Calculated properties

Within DFT (PBEsol), Ti4IrNi3 [No. 123] is found to have a conventional cell volume (Z = 1) of 108.0 Å³.
Within DFT (r2SCAN), NaVH4 [No. 129] is found to have a unit cell volume (12 atoms) of 103.0 Å³.
ZnLa2O4 [No. 139] was studied in DFT (PBEsol), where its cell volume equals 190.0 Å³ and its number of formula units Z equals 2.
Ti5Pt3 [No. 115] was studied in EAM (force field), where its unit cell volume (Z = 1) equals 134.1 Å³ and its volume per atom equals 16.76 Å³.